Computed values

When cubic Pd3Np is calculated with r2SCAN, the energy above hull is 0.0 meV/atom, the cohesive energy is 4.89 eV/atom, the density is 13.15 g/cm³ and the formation energy with spin-orbit coupling is -0.726 eV/atom. We ran r2SCAN on FeRuO4 (P21/c) and found that its energy above hull is 0.0 meV/atom, its cohesive energy is 5.05 eV/atom and its density is 5.91 g/cm³.